Calculated properties

| Compound | Symmetry | Functional | Result |
|---|---|---|---|
| CaSc2HfS6 | R3 | DFT-r2SCAN | number of 3d electrons per scandium atom in filled states 1.6; number of 5d electrons per hafnium atom in filled states 2.5; number of 3p electrons per sulfur atom in filled states 4.9; band center ε_3p − E_VBM of occupied S states -2.01 eV |
| CsH2I | Pmmn | r2SCAN shifted to the HSE06 gap + spin-orbit coupling | n_∞ 1.69; high-frequency dielectric constant ε_∞ 2.87; n at 589 nm 1.73; double refraction at long wavelengths 0.049; birefringence value (Δn) at λ = 589 nm 0.054; Abbe number 28 |
| CrIrTe | Amm2 | r2SCAN+rVV10 | magnetic moment per atom 0.10 μB per atom |
| CeNi | Cmcm | DFT-r2SCAN | saturation magnetic polarisation J_s 0.25 T; DOS spin polarization at E_F 57 % |